Q: What does DFT (r2SCAN) give for Y2ThFeC3 (space group P4/mmm)?
A: The conventional cell volume (Z = 1) is 119.8 Å³.

Task: estimate the DFT (r2SCAN) result for tetragonal Cs2KPbF5 (space group I4mm).
Answer: conventional cell volume 405.4 Å³ and number of formula units Z 2

Task: estimate the MACE-MPA-0 (machine-learned potential) result for tetragonal ScTi2Ni3 (space group P4/mmm).
Answer: conventional cell volume (Z = 1) 87.08 Å³

Task: estimate the r2SCAN+rVV10 result for monoclinic SmBi3S6 (space group P21/m).
Answer: conventional cell volume 507.2 Å³ and number of atoms in the cell 20

Q: What does MACE-MPA-0 (machine-learned potential) give for tetragonal Ti4Ir5Ni (space group P4/mmm)?
A: The conventional cell volume is 146.6 Å³ and the number of formula units Z is 1.

Q: What does DFT (r2SCAN) give for monoclinic CsNi2Sb2 (space group C2/m)?
A: The conventional cell volume (10 atoms) is 274.7 Å³.

Q: What does r2SCAN+rVV10 give for rhombohedral Ba3LaInS6 (space group R-3c)?
A: The conventional cell volume (hexagonal axes, Z = 6) is 1806 Å³ and the volume per atom is 27.36 Å³.

Q: What does PET-MAD-S 1.6 (machine-learned potential) give for Lu2TeS (space group R3m)?
A: The conventional cell volume (hexagonal axes) is 277.2 Å³ and the number of formula units Z is 3.

Task: estimate the MACE-MPA-0 (machine-learned potential) result for rhombohedral MgGeSn2O6 (space group R3).
Answer: conventional cell volume (hexagonal axes, 30 atoms) 379.6 Å³

Task: estimate the hybrid DFT (HSE06) result for rhombohedral In3O2 (space group R-3m).
Answer: conventional cell volume (hexagonal axes, Z = 3) 284.5 Å³ and volume per atom 18.97 Å³

Task: estimate the DFT (PBEsol) result for tetragonal RuZn4Cd2 (space group I4/mmm).
Answer: conventional cell volume (14 atoms) 231.5 Å³ and volume per atom 16.54 Å³

Q: What does r2SCAN+rVV10 give for C18H14N2O3 (space group P-1)?
A: The conventional cell volume (74 atoms) is 674.1 Å³.

Q: What does DFT (r2SCAN) give for orthorhombic Na2ZnSiS2Se2 (space group Fmm2)?
A: The conventional cell volume (Z = 4) is 774.8 Å³.

Q: What does DFT (r2SCAN) give for orthorhombic InTa2Se4 (space group Imm2)?
A: The conventional cell volume is 348.6 Å³ and the number of atoms in the cell is 14.

Task: estimate the DFT (PBEsol) result for tetragonal YScIn2N4 (space group P-42m).
Answer: conventional cell volume 125.6 Å³ and number of atoms in the cell 8

Q: What does PET-OMat-S (machine-learned potential) give for tetragonal InN (space group P42/mnm)?
A: The conventional cell volume (8 atoms) is 134.7 Å³.